Calculated properties

[r²SCAN] Sc12HfAl3 (P4/mmm): Fermi-level density of states = 0.75 per eV per atom
[r²SCAN] TlCdEu2 (Fm-3m): Fermi-level density of states = 0.73 per eV per atom
[r²SCAN] AgNiLa (Cmcm): Fermi-level density of states = 0.72 per eV per atom
[r²SCAN] Y3NiPd2 (P4/mmm): Fermi-level density of states = 0.61 per eV per atom
[r²SCAN] Ca2Ag3AuAl4 (P-4m2): Fermi-level density of states = 0.41 per eV per atom
[r²SCAN] Sr3PtAg (P21/c): Fermi-level density of states = 0.51 per eV per atom
[r²SCAN] Rh3MgSc2 (P-3m1): Fermi-level density of states = 0.30 per eV per atom
[r²SCAN] Ag3Mg5 (I4/mmm): Fermi-level density of states = 0.24 per eV per atom
[r²SCAN] GaAuPd (P-62m): Fermi-level density of states = 0.18 per eV per atom
[r²SCAN] Ag14CuPd (Amm2): Fermi-level density of states = 0.30 per eV per atom
[r²SCAN] Sn4IrLa2 (Amm2): Fermi-level density of states = 0.50 per eV per atom
[r²SCAN] ZnCo4Fe3 (P4/mmm): Fermi-level density of states = 0.61 per eV per atom
[r²SCAN] HfZrTiNi4As4 (Pm): Fermi-level density of states = 0.17 per eV per atom
[r²SCAN] MgTiRhPt (F-43m): Fermi-level density of states = 0.74 per eV per atom
[r²SCAN] InAgZrMg (Pmmm): Fermi-level density of states = 0.55 per eV per atom
[r²SCAN] InRhMg2 (P4/mmm): Fermi-level density of states = 0.31 per eV per atom
[r²SCAN] Ca2AuIn (P4/mmm): Fermi-level density of states = 0.57 per eV per atom
[r²SCAN] HfVB4 (Immm): Fermi-level density of states = 0.26 per eV per atom
[r²SCAN] RhMgP (Pnma): Fermi-level density of states = 0.38 per eV per atom
[r²SCAN] In2Sr (Imma): Fermi-level density of states = 0.28 per eV per atom
[r²SCAN] Cu3RhSr2Ge4 (P-4m2): Fermi-level density of states = 0.47 per eV per atom
[r2SCAN+rVV10] NaKAsSe3 (Cmcm): Fermi-level density of states = 0.073 per eV per atom
[r²SCAN] ZnAgPtPd (P4mm): Fermi-level density of states = 0.28 per eV per atom
[r²SCAN] GaRh3Y2 (R-3m): Fermi-level density of states = 0.45 per eV per atom
[r2SCAN+rVV10] Ti5Te6Se2 (C2/m): Fermi-level density of states = 0.37 per eV per atom
[r²SCAN] PuPaLi2Se4 (P2/m): Fermi-level density of states = 0.36 per eV per atom
[r²SCAN] Zn4Pd2La (P42/mnm): Fermi-level density of states = 0.36 per eV per atom
[r²SCAN] Al2Ga4Zn5 (C2/m): Fermi-level density of states = 0.29 per eV per atom
[r²SCAN] Zr3O (R32): Fermi-level density of states = 0.37 per eV per atom
[r²SCAN] Hg2AgCs3F9 (P-3m1): Fermi-level density of states = 0.14 per eV per atom
[r²SCAN] Ag5Zr (C2/m): Fermi-level density of states = 0.46 per eV per atom
[r²SCAN] Al2CuRhLa (P4/nmm): Fermi-level density of states = 0.52 per eV per atom